Compound & Space group & Theory & ΔE_hull [meV per atom] & Atomisation energy per atom [eV/atom] & Density [g/cm^3] & Energy of formation including the spin-orbit interaction [eV/atom] \\
\hline
CsLiUS3 & Cmcm & r2SCAN+rVV10 & 0.0 & 4.69 & 4.87 & -1.750 \\
Pb4Hf2Nb2O13 & P1 & r2SCAN & 0.0 & 6.11 & 8.45 & -2.534 \\